{"formula": "Ti6V7", "sg": "R-3m", "xc": "DFT (r2SCAN)", "magnetic moment [μB per formula unit]": 0.00}
{"formula": "hexagonal Sc2GeN", "sg": "P63/mmc, hexagonal", "xc": "DFT (r2SCAN)", "magnetic moment [μB per formula unit]": 0.00}